{"compound": "HfPdAl2", "space_group": "P4/mmm, no. 123", "method": "PBEsol+DMFT", "γ [mJ/(mol K²)]": 3.944}
{"compound": "MoF4", "space_group": "P1", "method": "r²SCAN+U+rVV10", "phonon contribution to the entropy (T = 50 K) [J/(mol K)]": 8.5, "phonon contribution to the entropy (T = 100 K) [J/(mol K)]": 27.5, "phonon contribution to the entropy (T = 200 K) [J/(mol K)]": 69.5, "phonon contribution to the entropy (T = 298 K) [J/(mol K)]": 106.0, "phonon contribution to the entropy (T = 600 K) [J/(mol K)]": 182.5, "phonon contribution to the entropy (T = 1000 K) [J/(mol K)]": 244.0}
{"compound": "amorphous W52Zr48", "method": "DFT-r2SCAN", "remark": "a learned potential made the glass", "DOS at the Fermi level [per eV per atom]": 0.87, "Sommerfeld constant from the bare density of states [×10⁻⁴ k_B/K per atom]": 2.4}
{"compound": "zinc-blende SiGe", "space_group": "F-43m", "system": "at 3 GPa", "method": "DFT-PBEsol", "mean linear thermal expansivity at room temperature [×10⁻⁶ K⁻¹]": 2.951, "macroscopic Grüneisen parameter at room temperature": 0.484, "isobaric heat capacity at room temperature [J/(mol K)]": 42.68, "standard entropy at 298.15 K [J/(mol K)]": 50.46}
{"compound": "Sc2TiMgN", "space_group": "P4/mmm, no. 123", "method": "PBEsol+DMFT", "γ [mJ/(mol K²)]": 9.080}
{"compound": "ordered W0.8125Mo0.1875", "space_group": "Amm2, no. 38", "method": "DFT-r2SCAN", "formation energy relative to the convex hull [meV/atom]": 3, "crystal binding energy relative to isolated atoms [eV atom⁻¹]": 7.53, "DOS at the Fermi level [per eV per atom]": 0.38, "unrenormalised electronic heat capacity coefficient [mJ/(mol K²)]": 0.90, "calculated density [g/cm³]": 17.52, "formation energy E_f calculated with spin–orbit coupling (SOC) [eV atom⁻¹]": 0.003}
{"compound": "La2ZnAl7", "space_group": "P-4m2, no. 115", "method": "DFT-r2SCAN", "formation energy relative to the convex hull [meV/atom]": 27, "crystal binding energy relative to isolated atoms [eV atom⁻¹]": 3.85, "DOS at the Fermi level [per eV per atom]": 0.46, "unrenormalised electronic heat capacity coefficient [mJ/(mol K²)]": 10.9, "calculated density [g/cm³]": 4.22}
{"compound": "Sr3In2Ga9", "space_group": "Immm, no. 71", "method": "DFT-r2SCAN", "formation energy relative to the convex hull [meV/atom]": 84, "crystal binding energy relative to isolated atoms [eV atom⁻¹]": 2.96, "DOS at the Fermi level [per eV per atom]": 0.34, "unrenormalised electronic heat capacity coefficient [mJ/(mol K²)]": 11.2, "calculated density [g/cm³]": 5.89}
{"compound": "LaRh3Sb2", "space_group": "Pnma, no. 62", "system": "element: Sb", "method": "r²SCAN, harmonic", "upper-to-lower edge frequency ratio of the lowest phonon band gap (r2SCAN, 1 if no gap)": 1.05, "zero-point energy EZP from r2SCAN phonons [meV/atom]": 23.3, "r2SCAN vibrational entropy at 298 K [J/(mol K)]": 246.6, "mean vibration frequency of antimony atoms with the r²SCAN meta-GGA [1/cm]": 146, "antimony mean force constant ⟨F⟩ calculated with r2SCAN [N/m]": 181, "RMS displacement of Sb along one axis at 0 K (r2SCAN) [angstrom]": 0.0362}
{"compound": "Y6Cu2In", "space_group": "Immm", "method": "DFT-r2SCAN", "formation energy relative to the convex hull [meV/atom]": 11, "crystal binding energy relative to isolated atoms [eV atom⁻¹]": 4.15, "DOS at the Fermi level [per eV per atom]": 0.75, "unrenormalised electronic heat capacity coefficient [mJ/(mol K²)]": 16.02, "calculated density [g/cm³]": 5.35}
{"compound": "Ni2VAl", "space_group": "Fm-3m, no. 225", "method": "DFT-r2SCAN", "formation energy relative to the convex hull [meV/atom]": 40, "crystal binding energy relative to isolated atoms [eV atom⁻¹]": 4.79, "DOS at the Fermi level [per eV per atom]": 0.76, "unrenormalised electronic heat capacity coefficient [mJ/(mol K²)]": 7.16, "calculated density [g/cm³]": 6.83, "lab value": "Sommerfeld coefficient 14.168 mJ/(mol K²) (Heusler)"}
{"compound": "a-ITO (In:Sn = 54:46)", "method": "r²SCAN+rVV10", "remark": "a learned potential made the glass", "phonon contribution to the entropy at room temperature [k_B per atom]": 2.55, "zero-point energy [meV/atom]": 64.3}
{"compound": "tetragonal PdO", "space_group": "P42/mmc, no. 131", "method": "DFT-r2SCAN", "lowest ω_opt(Γ) (< 0 if imaginary) [1/cm]": 156.8, "mean linear thermal expansivity at room temperature [×10⁻⁶ K⁻¹]": 5.178, "basal-plane linear expansion coefficient α⊥ at room temperature [×10⁻⁶ K⁻¹]": 5.002, "linear expansion coefficient α∥c at room temperature [×10⁻⁶ K⁻¹]": 5.529, "macroscopic Grüneisen parameter at room temperature": 1.061, "isobaric heat capacity at room temperature [J/(mol K)]": 38.50, "lab value": "linear thermal expansion coefficient 6.7 10⁻⁶/K (tetragonal, along a, 293 to 1023 K), linear thermal expansion coefficient 7.7 10⁻⁶/K (tetragonal, along c, 293 to 1023 K), heat capacity 31.4 J/(mol K) (298 K)"}
{"compound": "La3Ga2Al3", "space_group": "Cmcm, no. 63", "method": "DFT-r2SCAN", "formation energy relative to the convex hull [meV/atom]": 41, "crystal binding energy relative to isolated atoms [eV atom⁻¹]": 4.13, "DOS at the Fermi level [per eV per atom]": 0.60, "unrenormalised electronic heat capacity coefficient [mJ/(mol K²)]": 11.28, "calculated density [g/cm³]": 5.08}
{"compound": "YOF", "space_group": "Pnma, no. 62", "method": "DFT-r2SCAN", "heat capacity Cv at 50 K [J/(mol K)]": 7.2, "heat capacity Cv at 100 K [J/(mol K)]": 25.5, "heat capacity Cv at 200 K [J/(mol K)]": 50.7, "heat capacity Cv at 298 K [J/(mol K)]": 61.8, "heat capacity Cv at 600 K [J/(mol K)]": 71.1, "heat capacity Cv at 1000 K [J/(mol K)]": 73.5}
{"compound": "Ba3FeSb2O9", "space_group": "C2/m, no. 12", "method": "r²SCAN+U", "formation energy relative to the convex hull [meV/atom]": 13, "DOS at the Fermi level [per eV per atom]": 0.08, "unrenormalised electronic heat capacity coefficient [mJ/(mol K²)]": 2.9, "calculated density [g/cm³]": 6.84, "formation energy E_f calculated with spin–orbit coupling (SOC) [eV atom⁻¹]": -2.389}
{"compound": "Ta2ZnC", "space_group": "P63/mmc, no. 194", "method": "DFT-r2SCAN", "formation energy relative to the convex hull [meV/atom]": 79, "crystal binding energy relative to isolated atoms [eV atom⁻¹]": 6.70, "DOS at the Fermi level [per eV per atom]": 0.23, "unrenormalised electronic heat capacity coefficient [mJ/(mol K²)]": 2.20, "calculated density [g/cm³]": 12.82, "formation energy E_f calculated with spin–orbit coupling (SOC) [eV atom⁻¹]": -0.455}
{"compound": "Ba2Zn3Sb2O2", "space_group": "I4/mmm, no. 139", "method": "DFT-r2SCAN", "formation energy relative to the convex hull [meV/atom]": 65, "crystal binding energy relative to isolated atoms [eV atom⁻¹]": 3.48, "DOS at the Fermi level [per eV per atom]": 0.03, "unrenormalised electronic heat capacity coefficient [mJ/(mol K²)]": 0.54, "calculated density [g/cm³]": 6.43, "formation energy E_f calculated with spin–orbit coupling (SOC) [eV atom⁻¹]": -1.340}
{"compound": "Y8RhCu2", "space_group": "C2/m, no. 12", "method": "DFT-r2SCAN", "formation energy relative to the convex hull [meV/atom]": 42, "crystal binding energy relative to isolated atoms [eV atom⁻¹]": 4.43, "DOS at the Fermi level [per eV per atom]": 0.69, "unrenormalised electronic heat capacity coefficient [mJ/(mol K²)]": 17.8, "calculated density [g/cm³]": 5.49}
{"compound": "Zr2VTiSi4", "space_group": "Pm, no. 6", "method": "PBEsol+DMFT", "γ [mJ/(mol K²)]": 14.256}
{"compound": "D0a TiCu3", "method": "DFT-r2SCAN", "formation energy relative to the convex hull [meV/atom]": 7, "crystal binding energy relative to isolated atoms [eV atom⁻¹]": 4.19, "DOS at the Fermi level [per eV per atom]": 0.64, "unrenormalised electronic heat capacity coefficient [mJ/(mol K²)]": 6.08, "calculated density [g/cm³]": 7.86}
{"compound": "BaIrO3", "space_group": "Cmcm, no. 63", "method": "DFT-r2SCAN", "formation energy relative to the convex hull [meV/atom]": 76, "crystal binding energy relative to isolated atoms [eV atom⁻¹]": 5.29, "DOS at the Fermi level [per eV per atom]": 0.31, "unrenormalised electronic heat capacity coefficient [mJ/(mol K²)]": 3.70, "calculated density [g/cm³]": 9.29, "formation energy E_f calculated with spin–orbit coupling (SOC) [eV atom⁻¹]": -1.771, "lab value": "BaIrO3 (3C): Sommerfeld coefficient 6.85 mJ/(mol K²) (low-temperature specific heat); BaIrO3 (9R, C2/m): density 8.84 g/cm³ (crystallographic density)"}
{"compound": "ZrRh4Ga3", "space_group": "R-3m", "method": "DFT-r2SCAN", "formation energy relative to the convex hull [meV/atom]": 22, "crystal binding energy relative to isolated atoms [eV atom⁻¹]": 5.31, "DOS at the Fermi level [per eV per atom]": 0.49, "unrenormalised electronic heat capacity coefficient [mJ/(mol K²)]": 9.28, "calculated density [g/cm³]": 10.16}
{"compound": "SrPb2OsO6", "space_group": "P21/c, no. 14", "method": "DFT-r2SCAN", "formation energy relative to the convex hull [meV/atom]": 29, "crystal binding energy relative to isolated atoms [eV atom⁻¹]": 4.88, "DOS at the Fermi level [per eV per atom]": 0.23, "unrenormalised electronic heat capacity coefficient [mJ/(mol K²)]": 5.5, "calculated density [g/cm³]": 8.67, "formation energy E_f calculated with spin–orbit coupling (SOC) [eV atom⁻¹]": -1.567}